Li3Al [Fm-3m]
functional: PBEsol
Allen–Dynes logarithmic average frequency: 19.2 meV
London penetration depth λL in the clean limit: 36 nm
ξ0 (clean limit): 471 nm
Fermi-surface variation of the superconducting energy gap Δ: 25 %
twice the first moment of the Eliashberg function α²F(ω): 335 meV²

YCo2B2 [I4/mmm]
functional: PBEsol
Allen–Dynes logarithmic average frequency: 31.3 meV
twice the first moment of the Eliashberg function α²F(ω): 370 meV²

RaNbO3 [R-3m]
functional: PBEsol
Allen–Dynes logarithmic average frequency: 29.6 meV
twice the first moment of the Eliashberg function α²F(ω): 401 meV²

CaIrSi3 [I4mm]
functional: PBEsol
Allen–Dynes logarithmic average frequency: 19.6 meV
London penetration depth λL in the clean limit: 55 nm
ξ0 (clean limit): 241 nm
Fermi-surface variation of the superconducting energy gap Δ: 39 %
twice the first moment of the Eliashberg function α²F(ω): 370 meV²

LiScIrAl [F-43m]
functional: PBEsol
Allen–Dynes logarithmic average frequency: 19.2 meV
London penetration depth λL in the clean limit: 50 nm
ξ0 (clean limit): 975 nm
twice the first moment of the Eliashberg function α²F(ω): 288 meV²

PtSbTe [P2_13]
functional: PBEsol
Allen–Dynes logarithmic average frequency: 9.5 meV
London penetration depth λL in the clean limit: 61 nm
ξ0 (clean limit): 525 nm
Fermi-surface variation of the superconducting energy gap Δ: 109 %
twice the first moment of the Eliashberg function α²F(ω): 72 meV²

NbGa2Al [I4/mmm]
functional: r2SCAN
Allen–Dynes logarithmic average frequency: 21.4 meV
electron–phonon coupling constant times mean square phonon energy in r2SCAN: 55 meV²

LiRh2P [Fm-3m]
functional: PBEsol
Allen–Dynes logarithmic average frequency: 16.3 meV
twice the first moment of the Eliashberg function α²F(ω): 123 meV²
thermodynamic critical field μ₀H_c(T = 0 K): 0 mT

ScRh3 [Pm-3m]
functional: PBEsol
Allen–Dynes logarithmic average frequency: 18.0 meV
London penetration depth λL in the clean limit: 39 nm
ξ0 (clean limit): 880 nm
twice the first moment of the Eliashberg function α²F(ω): 158 meV²

MoP [P-6m2]
functional: PBEsol
Allen–Dynes logarithmic average frequency: 28.6 meV
twice the first moment of the Eliashberg function α²F(ω): 303 meV²

KPb2 [Fd-3m]
functional: PBEsol
Allen–Dynes logarithmic average frequency: 5.6 meV
London penetration depth λL in the clean limit: 42 nm
ξ0 (clean limit): 401 nm
Fermi-surface variation of the superconducting energy gap Δ: 34 %
twice the first moment of the Eliashberg function α²F(ω): 30 meV²

Nb3Si2 [P4/mbm]
functional: PBEsol
Allen–Dynes logarithmic average frequency: 20.3 meV
London penetration depth λL in the clean limit: 62 nm
ξ0 (clean limit): 58 nm
Fermi-surface variation of the superconducting energy gap Δ: 39 %
twice the first moment of the Eliashberg function α²F(ω): 395 meV²

LuHf2Nb3In2 [P4/mmm]
functional: PBEsol
Allen–Dynes logarithmic average frequency: 11.6 meV
London penetration depth λL in the clean limit: 59 nm
ξ0 (clean limit): 67 nm
Fermi-surface variation of the superconducting energy gap Δ: 158 %
twice the first moment of the Eliashberg function α²F(ω): 165 meV²

ZrP [Fm-3m]
functional: PBEsol
Allen–Dynes logarithmic average frequency: 17.9 meV
London penetration depth λL in the clean limit: 38 nm
ξ0 (clean limit): 176 nm
Fermi-surface variation of the superconducting energy gap Δ: 62 %
twice the first moment of the Eliashberg function α²F(ω): 324 meV²
thermodynamic critical field μ₀H_c(T = 0 K): 37 mT

LiPtH2 [P4/mmm]
functional: PBEsol
Allen–Dynes logarithmic average frequency: 46.4 meV
London penetration depth λL in the clean limit: 31 nm
ξ0 (clean limit): 240 nm
Fermi-surface variation of the superconducting energy gap Δ: 98 %
twice the first moment of the Eliashberg function α²F(ω): 3339 meV²

Cu2ScS4 [P-3m1]
functional: PBEsol
Allen–Dynes logarithmic average frequency: 18.6 meV
twice the first moment of the Eliashberg function α²F(ω): 122 meV²

LiScAl6 [Fm-3m]
functional: PBEsol
Allen–Dynes logarithmic average frequency: 26.8 meV
London penetration depth λL in the clean limit: 37 nm
ξ0 (clean limit): 6656 nm
twice the first moment of the Eliashberg function α²F(ω): 304 meV²

cubic perovskite SrPdH3
functional: PBEsol
Allen–Dynes logarithmic average frequency: 67.1 meV
twice the first moment of the Eliashberg function α²F(ω): 2220 meV²

Li4RhH4 [I4/m]
functional: r2SCAN
Allen–Dynes logarithmic average frequency: 42.8 meV
electron–phonon coupling constant times mean square phonon energy in r2SCAN: 2028 meV²

MoAlSi [Fdd2]
functional: PBEsol
Allen–Dynes logarithmic average frequency: 24.9 meV
twice the first moment of the Eliashberg function α²F(ω): 283 meV²

B2 LuZn
functional: PBEsol
Allen–Dynes logarithmic average frequency: 12.1 meV
London penetration depth λL in the clean limit: 49 nm
ξ0 (clean limit): 1021 nm
twice the first moment of the Eliashberg function α²F(ω): 84 meV²

ThReAl [Imma]
functional: PBEsol
Allen–Dynes logarithmic average frequency: 10.2 meV
London penetration depth λL in the clean limit: 56 nm
ξ0 (clean limit): 81 nm
Fermi-surface variation of the superconducting energy gap Δ: 66 %
twice the first moment of the Eliashberg function α²F(ω): 155 meV²
thermodynamic critical field μ₀H_c(T = 0 K): 55 mT

Lu2Au3Hg [P4mm]
functional: PBEsol
Allen–Dynes logarithmic average frequency: 9.1 meV
twice the first moment of the Eliashberg function α²F(ω): 25 meV²

Ba3Au2 [P4/mbm]
functional: PBEsol
Allen–Dynes logarithmic average frequency: 5.9 meV
twice the first moment of the Eliashberg function α²F(ω): 12 meV²

Sr6GaGe [Amm2]
functional: PBEsol
Allen–Dynes logarithmic average frequency: 7.0 meV
twice the first moment of the Eliashberg function α²F(ω): 31 meV²

La3Lu [Pm-3m]
functional: PBEsol
Allen–Dynes logarithmic average frequency: 7.7 meV
London penetration depth λL in the clean limit: 63 nm
ξ0 (clean limit): 60 nm
Fermi-surface variation of the superconducting energy gap Δ: 24 %
twice the first moment of the Eliashberg function α²F(ω): 65 meV²

LiGa2 [P6_3/mmc]
functional: PBEsol
Allen–Dynes logarithmic average frequency: 9.3 meV
London penetration depth λL in the clean limit: 37 nm
ξ0 (clean limit): 237 nm
Fermi-surface variation of the superconducting energy gap Δ: 42 %
twice the first moment of the Eliashberg function α²F(ω): 177 meV²

antiperovskite Ti3TlC
functional: PBEsol
Allen–Dynes logarithmic average frequency: 19.1 meV
twice the first moment of the Eliashberg function α²F(ω): 219 meV²

RaAcIrPt [P3m1]
functional: PBEsol
Allen–Dynes logarithmic average frequency: 6.8 meV
twice the first moment of the Eliashberg function α²F(ω): 11 meV²

NaBa [Pm-3m]
functional: PBEsol
Allen–Dynes logarithmic average frequency: 5.1 meV
twice the first moment of the Eliashberg function α²F(ω): 18 meV²

Ba5Ga [P4/mmm]
functional: PBEsol
Allen–Dynes logarithmic average frequency: 3.0 meV
London penetration depth λL in the clean limit: 121 nm
ξ0 (clean limit): 51 nm
Fermi-surface variation of the superconducting energy gap Δ: 80 %
twice the first moment of the Eliashberg function α²F(ω): 27 meV²

SrPtP [P63/mmc]
functional: PBEsol
Allen–Dynes logarithmic average frequency: 12.6 meV
London penetration depth λL in the clean limit: 51 nm
ξ0 (clean limit): 187 nm
Fermi-surface variation of the superconducting energy gap Δ: 40 %
twice the first moment of the Eliashberg function α²F(ω): 180 meV²